Computed values

According to r²SCAN, Ca1 Mn2 Na1 O12 Y2 Zr2 in #9 has an energy by which the lowest altermagnetic ordering is favored over its best non-AM competitor of -31.6 meV per magnetic atom.
At the r2SCAN+U level, F1 Mn1 O3 Ti1 in #9 shows an energy by which the lowest altermagnetic ordering is favored over its best non-AM competitor of -11.3 meV per magnetic atom.